Calculated properties

[B3LYP] B2 TlCl: formation energy per atom = -1.1 eV per atom; vs experiment: formation enthalpy -1.058 eV/atom (298 K)